Simulation summary

Task: estimate the r2SCAN meta-GGA result for Co2InP [Pmmn].
Answer: calculated band gap 0.00 eV